Compound  Space group  Case  Functional  Remark  Result  lab value
Fr₂PdCl₅  P4/mmm  -  r2SCAN+rVV10  -  average phonon frequency 137 cm⁻¹; ΘD from the first moment of the phonon DOS 263 K; largest gap in the phonon spectrum 25 cm⁻¹; vibrational zero-point energy 25.5 meV/atom; constant-volume specific heat (Cv, 298 K) 0.260 J/(g K)  -
Ge₃Te₄  R3̄m  temperature: 300  r2SCAN+rVV10  without scattering by electrons; metallic, and in good metals electrons carry most of the heat; the lattice part leaves out scattering by electrons, so may be too high  lattice thermal conductivity along the most conductive direction at 300 K (BTE, r2SCAN) 2.23 W/mK; lattice contribution to the thermal conductivity at 300 K (directional average, single isotope per element, r2SCAN + BTE) 1.70 W/mK; lattice contribution to the thermal conductivity along a at 300 K (Boltzmann transport, r2SCAN functional) 2.23 W/mK; lattice contribution to the thermal conductivity along b at 300 K (Boltzmann transport, r2SCAN meta-GGA) 2.23 W/mK; phonon thermal conductivity along the c axis at 300 K from r2SCAN Boltzmann transport calculations 0.60 W/mK  -
KCr₃O₈  C2/m  -  r2SCAN+U  -  energy separation to the next valence band of the same spin 0.05 eV  -
(211) Cu₃GeTe₄ surface  I4̄2m  -  r2SCAN+rVV10  -  surface energy per unit area 0.62 J/m²  -
hexagonal TaB₂(101̄2) on a GaSe(0001) (P6₃/mmc) substrate  -  -  r2SCAN+rVV10  -  shortest distance across the interface 2.58 angstrom; interface dipole (ID) -0.478 eV  -
Ca₅Ga₂Sb  I4/mcm  -  DFT-r2SCAN  -  formation energy per atom -0.69 eV per atom  -
TaTiW  Imma  -  PET-OMat-S (machine-learned potential)  -  lowest zone-center optical phonon frequency (negative if imaginary) 90.38 cm⁻¹  -
Mo₂CoSn  Pmmm  -  DFT-r2SCAN  -  crystal density 9.89 g/cm3; signed distance to the hull of all other phases (positive above) 235 meV/atom; cohesive energy 4.58 eV per atom; DOS at the Fermi level 0.68 per eV per atom  -
Ti₃Sn₇O₂₀  Cmmm  -  DFT-HSE06  -  calculated energy gap 3.70 eV  -
C₈H₁₀K₄O₁₃  C2  -  r2SCAN+rVV10  -  energy above the convex hull 124 meV/atom; cohesive energy 4.75 eV per atom; crystal density 2.07 g/cm3  -
hafnium indium carbide MAX phase  -  -  HISS  -  calculated energy gap 0.00 eV  band gap = 0 eV (211 MAX phase, a metal, no gap)
Rb₂BiMoO₄(PO₄)  Ibca  at 300 K  DFT-r2SCAN  -  intragrain lattice thermal conductivity along a for a grain size of 100 nm 0.74 W/mK; intragrain lattice thermal conductivity along b for a grain size of 100 nm 0.77 W/mK; c-axis κph within one 100 nm crystallite 0.54 W/mK  -
Hf₄ZrRh  P4/mmm  -  DFT-r2SCAN  -  elastic constant C11 203 GPa; elastic constant C12 75.1 GPa; elastic constant C13 96.8 GPa; elastic constant C33 142 GPa; elastic constant C44 64.1 GPa; elastic constant C66 49.0 GPa  -
Tl₂PbCl₈  C2/m  -  r2SCAN+rVV10  -  electron band mass 0.67 m0  -
RuZn₄  I4/m  -  DFT-r2SCAN  -  intensity reflection coefficient at 450 nm 53 %; intensity reflection coefficient at 550 nm 54 %; intensity reflection coefficient at 633 nm 54 %; intensity reflection coefficient at 650 nm 55 %  -
Ca₂PtGe₃  P6/mmm  -  DFT-r2SCAN  -  avg. on-site spring constant k of Ca 59 N/m; avg. on-site spring constant k of Pt 138 N/m; avg. on-site spring constant k of Ge 137 N/m  -